compound; symmetry; system; functional; Seebeck coefficient at 300 K (doping 1e+18 per cm³) [μV/K]; Seebeck coefficient at 300 K (doping 1e+19 per cm³) [μV/K]; Seebeck coefficient at 300 K (doping 1e+20 per cm³) [μV/K]; Seebeck coefficient at 300 K (doping 1e+21 per cm³) [μV/K]
cubic BaF2; Fm-3m; electrons; r2SCAN with spin–orbit coupling; -406; -215; -70; -56